Crystal; Space group; Theory; Result
Y3N; R-3c, No. 167; r²SCAN+SOC; "conventional cell volume (hexagonal axes) 569.2 Å³; number of atoms in the cell 24"
FeB4; Pnnm; PBE; conventional cell volume (10 atoms) 72.07 Å³